Formula; Space group; System; Method; Heat-carrier mean free path (median) [nm]; Median v_g of heat-carrying phonons [km/s]; Median heat-carrier lifetime [ps]
BiGaO3; R3c; at T = 300 K; r2SCAN meta-GGA; 50; 2.7; 16
CuAu-I ordered In0.5Ga0.5As; P-4m2; at T = 300 K; r²SCAN+rVV10; 230; 2.3; 100